DFT results

Within r²SCAN, TaWN [P4/nmm] is found to have a unit cell volume (6 atoms) of 74.52 Å³.
Within PET-OMAD-S (machine-learned potential), Cd3B2Pb3C2 [P-6m2] is found to have a volume of the conventional unit cell of 191.1 Å³ and a number of formula units Z of 1.
RbKCu2Te2 [Cm] was studied in r²SCAN, where its volume of the unit cell equals 377.0 Å³ and its number of atoms in the cell equals 12.
Nb2AuC [R-3m] was studied in MACE-MPA-0 (machine-learned potential), where its cell volume (hexagonal axes, 12 atoms) equals 182.2 Å³.
LiAsSe2 [C2/m] was studied in PBEsol, where its cell volume V equals 327.9 Å³, its number of formula units Z equals 4 and its volume per atom equals 20.49 Å³.
Mg2SnSiN4 [Aem2] was studied in LDA (remark: doubtful: the cell isn't fully relaxed), where its unit cell volume equals 384.0 Å³ and its number of formula units Z equals 4.
Y2RuO7 [P4/mbm] was studied in r2SCAN+rVV10, where its unit-cell volume equals 247.6 Å³ and its number of formula units Z equals 2.
Within r2SCAN+rVV10, NiCuAl2 [P-6m2] is found to have a conventional cell volume (4 atoms) of 50.53 Å³ and a volume per atom of 12.63 Å³.